Simulation summary

r²SCAN run on Ir2PdO6 (space group P321, #150) finished: unit-cell volume = 283.0 Å³, number of atoms in the cell = 27
GGA-PBEsol run on Ti5TlS8 (space group C2/m, #12) finished: cell volume = 499.5 Å³, number of formula units Z = 2